DFT results

At the r2SCAN+rVV10 level, FeGa2S4 (space group I-42m, #121) shows a density of 3.73 g/cm^3, a signed distance to the hull of all other phases (positive above) of -15 meV per atom and a cohesive energy Ec of 4.08 eV/atom.